First-principles data

Formula & Symmetry & Method & Remark & Result \\
\hline
A15 V3Co & - & r2SCAN & - & volume of the unit cell 98.32 Å³; number of atoms in the cell 8; volume per atom 12.29 Å³ \\
Ba3Ca2Ti2O9 & R-3m & r2SCAN & - & volume of the unit cell (hexagonal axes, Z = 3) 700.8 Å³ \\
MnFeNi & I4mm & MACE-MPA-0 (machine-learned potential) & - & volume of the unit cell (6 atoms) 68.43 Å³; volume per atom 11.40 Å³ \\
FeCoB & Fmmm & r2SCAN & - & volume of the unit cell 211.7 Å³; number of formula units Z 8 \\
CoNiPt2 & P-6m2 & r2SCAN & - & volume of the unit cell 106.9 Å³; number of formula units Z 2 \\
KAgFeSe2 & I-4m2 & r2SCAN & - & volume of the unit cell (10 atoms) 246.4 Å³ \\
ScCuTe2 & P3m1 & PET-OMat-S+D3(BJ) (machine-learned potential) & - & volume of the unit cell (4 atoms) 100.2 Å³; volume per atom 25.06 Å³ \\
NiTi austenite & - & PET-MAD-S 1.6 (machine-learned potential) & - & volume of the unit cell 26.67 Å³; number of formula units Z 1 \\
FePO4-II & - & r2SCAN & - & volume of the unit cell (Z = 4) 259.4 Å³ \\
Ga5Al3N7P & P3m1 & MACE-MPA-0 (machine-learned potential) & - & volume of the unit cell (16 atoms) 196.7 Å³; volume per atom 12.29 Å³ \\
awaruite (Ni3Fe) & - & PBE & - & volume of the unit cell (4 atoms) 44.49 Å³ \\
double perovskite Cs2NaInF6 & - & PBEsol & - & volume of the unit cell (40 atoms) 700.4 Å³ \\
Rh2PbTe & P-6m2 & r2SCAN & - & volume of the unit cell 80.64 Å³; number of atoms in the cell 4; volume per atom 20.16 Å³ \\
Mo2P & I4/mcm & PET-OMat-S (machine-learned potential) & - & volume of the unit cell (Z = 4) 170.8 Å³; volume per atom 14.23 Å³ \\
Sc2Rh3Ga & P-3m1 & r2SCAN & - & volume of the unit cell (Z = 2) 184.4 Å³ \\
Ti4Pt3NiSi8 & Pm & PET-OMat-S (machine-learned potential) & - & volume of the unit cell (16 atoms) 245.6 Å³ \\
CaPtSn & Pnma & r2SCAN & - & volume of the unit cell 268.3 Å³; number of atoms in the cell 12 \\
Hf2FeIr9 & P4/mmm & r2SCAN & - & volume of the unit cell 178.0 Å³; number of formula units Z 1; volume per atom 14.83 Å³ \\
MgZn4O5 & I4/mmm & PBEsol & - & volume of the unit cell 193.7 Å³; number of atoms in the cell 20 \\
Ca2BiTaO6 & Pmm2 & r2SCAN+rVV10 & - & volume of the unit cell 160.8 Å³; number of formula units Z 1 \\
Mg3Ti3O8 & C2/m & r2SCAN+U & - & volume of the unit cell 297.4 Å³; number of atoms in the cell 28; volume per atom 10.62 Å³ \\
MnFe4Ni2Ga & Amm2 & r2SCAN & doubtful & volume of the unit cell (Z = 2) 194.9 Å³; volume per atom 12.18 Å³ \\
Mg3ZnO4 & Pm & r2SCAN & - & volume of the unit cell 94.43 Å³; number of formula units Z 1 \\
PtAg & P-6m2 & r2SCAN & - & volume of the unit cell 32.12 Å³; number of formula units Z 1 \\